Calculations on MgPtIn in F-43m with r2SCAN meta-GGA yield an energy above the ground-state hull of 13 meV atom⁻¹, an atomization energy per atom of 3.94 eV per atom, a DOS at the Fermi level of 0.43 per eV per atom, a Sommerfeld constant without mass enhancement of 3.03 mJ/(mol K²), a density of 8.79 g/cm^3 and a formation energy per atom including spin-orbit coupling of -0.657 eV per atom.
With r2SCAN+rVV10, harmonic, we obtain for OsSb2 (osmium diantimonide) in Pnnm (element: Sb) an upper edge divided by lower edge of the lowest-frequency gap in the r2SCAN phonon spectrum (set to 1 without a gap) of 1, a zero-point energy (ZPE) calculated with r2SCAN of 29.3 meV atom⁻¹, an entropy of lattice vibrations at 298 K at the r2SCAN level of 101.7 J/(mol K), an antimony phonon band centre ωav (r2SCAN) of 163 1/cm, a ⟨F⟩_Sb (r²SCAN) of 208 N/m and an RMS displacement of Sb along one axis at 0 K (r2SCAN) of 0.0312 angstrom.
Calculations on Sr2MnZn3Ge4 in P-4m2 with r2SCAN meta-GGA yield an energy above the ground-state hull of 9 meV atom⁻¹, an atomization energy per atom of 3.11 eV per atom, a DOS at the Fermi level of 0.15 per eV per atom, a Sommerfeld constant without mass enhancement of 3.6 mJ/(mol K²) and a density of 5.84 g/cm^3.
Calculations on La3Ir2Ge4 in C2/m with r2SCAN meta-GGA yield an energy above the ground-state hull of 16 meV atom⁻¹, an atomization energy per atom of 5.54 eV per atom, a DOS at the Fermi level of 0.58 per eV per atom, a Sommerfeld constant without mass enhancement of 12.33 mJ/(mol K²), a density of 8.76 g/cm^3 and a formation energy per atom including spin-orbit coupling of -0.919 eV per atom.
With r2SCAN meta-GGA, we obtain for Ti2RuIn in P4/mmm an energy above the ground-state hull of 109 meV atom⁻¹, an atomization energy per atom of 4.96 eV per atom, a DOS at the Fermi level of 0.85 per eV per atom, a Sommerfeld constant without mass enhancement of 7.96 mJ/(mol K²) and a density of 7.65 g/cm^3.
With r2SCAN meta-GGA, we obtain for ScAu4 in I4/m a heat capacity Cv at 50 K of 64.0 J/(mol K), a heat capacity Cv at 100 K of 99.5 J/(mol K), a heat capacity Cv at 200 K of 117.0 J/(mol K), a heat capacity Cv at 298 K of 121.0 J/(mol K), a heat capacity Cv at 600 K of 124.0 J/(mol K) and a heat capacity Cv at 1000 K of 124.5 J/(mol K).
Calculations on LaMgZn2Ge2 in P-3m1 with r2SCAN meta-GGA yield an energy above the ground-state hull of 60 meV atom⁻¹, an atomization energy per atom of 3.20 eV per atom, a DOS at the Fermi level of 0.29 per eV per atom, a Sommerfeld constant without mass enhancement of 4.14 mJ/(mol K²) and a density of 6.12 g/cm^3.
Calculations on the PdSn3 IMC with r2SCAN meta-GGA yield a volume change on formation from the elements of -5.93 %, a formation energy of -116.0 kJ/mol and an energy relative to the lowest-energy decomposition products of 5.6 kJ/mol.
With r2SCAN meta-GGA, we obtain for NbPd2Pt4 in C2/m an energy above the ground-state hull of 58 meV atom⁻¹, an atomization energy per atom of 5.74 eV per atom, a DOS at the Fermi level of 0.77 per eV per atom, a Sommerfeld constant without mass enhancement of 12.67 mJ/(mol K²), a density of 16.79 g/cm^3 and a formation energy per atom including spin-orbit coupling of -0.390 eV per atom.
Calculations on Ca2Ag2Sn in C2/c with r2SCAN meta-GGA yield an energy above the ground-state hull of 7 meV atom⁻¹, an atomization energy per atom of 3.12 eV per atom, a DOS at the Fermi level of 0.24 per eV per atom, a Sommerfeld constant without mass enhancement of 2.80 mJ/(mol K²), a density of 5.57 g/cm^3 and a formation energy per atom including spin-orbit coupling of -0.487 eV per atom.
With r2SCAN+rVV10, quasi-harmonic to first order, at constant pressure, with the electrons' part, if any, we obtain for AgInSeS in Cc a r2SCAN-calculated heat capacity Cp at 300 K of 94.4 J/(mol K).
Calculations on MgPtGe in F-43m with r2SCAN meta-GGA yield an energy above the ground-state hull of 37 meV atom⁻¹, an atomization energy per atom of 4.37 eV per atom, a DOS at the Fermi level of 0.43 per eV per atom, a Sommerfeld constant without mass enhancement of 3.03 mJ/(mol K²), a density of 8.81 g/cm^3 and a formation energy per atom including spin-orbit coupling of -0.596 eV per atom.